Ca4Au5Ge3 (P-6m2), (20-21) surface by r2SCAN (remark: perhaps lowered by a distortion) → specific surface energy 0.8 J m⁻²
Zr<sub>2</sub>Ni(101) on a 4H SiC(11-20) substrate by r²SCAN+rVV10 with HSE06 band edges (remark: this method failed a lab check: a barrier's change between two metals on one substrate) → Schottky barrier to the conduction band 1.48 eV, Schottky barrier to the valence band 1.66 eV
Ca2 Sb2 Zn1 (P2<sub>1</sub>/c) by r²SCAN+rVV10 → EFG tensor eigenvalue V<sub>zz</sub> for Zn 4.60 ×10²¹ V/m², electric field gradient asymmetry η at the zinc nucleus 0.52, size of the Zn NMR quadrupolar coupling C<sub>Q</sub> 13.6 MHz, highest Zn NQR frequency 3.88 MHz
Hf3 Mn2 O1 Ru1 (F-43m), double counting: fixed, bands: r2scan, kelvin: 600 by r²SCAN+DMFT at 600 K with a fixed double counting, paramagnetic → energy gap from paramagnetic DMFT 0.0 eV, DMFT local moment m<sub>loc</sub> on long timescales 1.97 μB, equal-time local moment from DMFT 2.7 μB
Y2MgIr4Sn3 (P-4m2) by r2SCAN → reflectivity at 450 nm 47 %, reflectivity at 550 nm 50 %, reflectivity at 633 nm 47 %, reflectivity at 650 nm 47 %
P-3m1 BaMg2As2(0001) on Pnma La2TiO5(001) by r²SCAN+rVV10 with HSE06 band edges → band offset VBM(BaMg<sub>2</sub>As<sub>2</sub>) − VBM(La<sub>2</sub>TiO<sub>5</sub>) 3.15 eV, band offset CBM(BaMg<sub>2</sub>As<sub>2</sub>) − CBM(La<sub>2</sub>TiO<sub>5</sub>) -0.37 eV
NpPtGa5 (P4/mmm) by r2SCAN → unscreened plasma frequency 3.79 eV, v<sub>F</sub>,rms 5.24 ×10⁵ m/s, ρ·λ 19.4 ×10⁻¹⁶ Ω m², smallest intraband plasma frequency 2.80 eV, largest intraband plasma frequency 4.19 eV, product of resistivity and electron mean free path along the most favourable axis 16.3 ×10⁻¹⁶ Ω m²
La2 Ni1 Pd1 Pt8 (P6/mmm), biaxial ε<sub>∥</sub> = +2%, (10-10) plane by HSE06 → density of states within about 0.4 eV of the Fermi energy 0.546 states/eV per atom
Cd1 Pb1 S1 Se1 (P6<sub>3</sub>mc) by r2SCAN → E<sub>f</sub> -0.6 eV per atom
As1 Ba2 Bi2 Ca2 P1 Zn2 (Cm), at a pressure of 1.5 GPa by HSE06 → average volume per atom 29 A^3/atom
P41212 SiO2(001) on Im-3m Ta(100) by r²SCAN+rVV10 (remark: this method missed its lab check) → film's static dielectric constant along the surface normal 3.88
Br2 Cl5 K3 Mn2 (I4/mmm) by r²SCAN+U+rVV10 → hull distance 8 meV/atom, mass density 2.87 g/cm^3
PdAuBi2 (P-3m1) by PBEsol + SOC → plasma energy ħω_p 5.4 eV, rms electron speed at E<sub>F</sub> 0.81 ×10⁶ m/s, D(E<sub>F</sub>) including both spins 0.40 per eV per atom, EPC constant λ 0.48, λ<sub>tr</sub> 0.48, median phonon energy weighted by α_tr²F(ω)/ω 7.8 meV
1L GaS supported on Al(111) by r²SCAN+rVV10 → W<sub>ad</sub> (unrelaxed) 0.293 J m⁻², interfacial spacing 3.449 Å, contact work function 4.135 eV, vacuum level shift on adding the 2D layer 0.039 eV
WSTe (Cm), neutral S vacancy (site 3 of 4), 24-atom cell, from the pure elements by rVV10 → ΔE<sub>f</sub> 3.2 eV
Ce1 Li2 Nd1 Se4 (P2/m) by r²SCAN+rVV10 (remark: 4f levels left out) → hull distance 13 meV/atom, mass density 5.15 g/cm^3, net magnetisation (Nd-4f moments not included) 0.00 μB per formula unit
Co3 Mo1 Ni12 (P4/mmm) by r2SCAN → nearest-neighbour Co–Ni distance 2.45 Å, shortest Ni–Ni distance 2.46 Å, nearest-neighbour Mo–Ni distance 2.49 Å
marcasite CoS<sub>2</sub> by r2SCAN → mass density 4.73 g/cm^3 [experiment: CoS2 (cattierite, Pa-3): density = 4.8213 g/cm³ (X-ray density)]
TaMoO4 (Cmmm) by r²SCAN+U (remark: has imaginary modes) → minimum phonon frequency (negative if imaginary) -51 1/cm, frequency of the highest phonon mode 814 1/cm
Ag1 Cl6 Rb4 (P4/mnc) by r²SCAN+rVV10 → average electron effective mass 3.20 mₑ
Dy2 Ge1 N5 Ta1 (Cmc2<sub>1</sub>) by HSE06 (remark: 4f levels left out) → calculated minimum direct band gap 1.40 eV, calculated fundamental gap including spin–orbit effects 1.08 eV, calculated SOC-corrected minimum direct gap 1.38 eV
Al2 Ca3 O6 (I4/mmm), mobile electrons by HSE06 + SOC → thermoelectric power at 600 K and a carrier density of 1e+18 cm⁻³ -554 μV/K, thermoelectric power at 600 K and a carrier density of 1e+19 cm⁻³ -359 μV/K, thermoelectric power at 600 K and a carrier density of 1e+20 cm⁻³ -191 μV/K, thermoelectric power at 600 K and a carrier density of 1e+21 cm⁻³ -78 μV/K
C10H16N2O4 (P21/c) by r²SCAN+rVV10 shifted to the HSE06 gap → refractive index at 589 nm in a direction 40° from the a axis 1.55, refractive index n<sub>b</sub> at 589 nm 1.66, RI at 589 nm (27° from the c axis) 1.68
C8 O4 Se2 (010) surface (Pnnm) by r²SCAN+rVV10 → specific surface energy 0.2 J m⁻²
Ag2 Cu3 Zn4 (C2/m) by r2SCAN → imaginary part of the interband dielectric function at 3 eV 9.6, imaginary part of the interband dielectric function at 5 eV 3.9
AgCuAl2O4 (P-6m2), -0.5% biaxial strain in the (0001) plane by PET-OMAD-S (machine-learned potential) → total energy per atom referenced to zero strain 0.579 meV/atom, mean in-plane stress (negative in compression) -1.802 GPa
Br2 Cl1 Sr1 Tl1 (Cmcm) by r²SCAN+rVV10 → size of the Cl NMR quadrupolar coupling C<sub>Q</sub> 1.86 MHz, highest Cl NQR frequency 0.932 MHz
Fe3 O6 Ti1 (P1) by r²SCAN+U → slope of ln(magnetic moment) vs. ln(volume) 0.10, bulk modulus 200 GPa
Ta2WRe (Fm-3m), (331) surface by r2SCAN → E<sub>vac</sub> − E<sub>F</sub> 4.4 eV
Ba3MgSb2O9 (P63/mmc), W on Sb's site by r²SCAN with HSE06 band edges → unpaired electron count at charge +1 0.00, unpaired electron count at charge 0 1, unpaired electron count at charge -1 0.00
As1 C2 Ga1 Mn4 (P-6m2) by r2SCAN → magnetization M 0.0 μB/atom
Br6 Cs2 Pu1 Sc1 (Fm-3m) by r²SCAN+rVV10 → average volume per atom 35 A^3/atom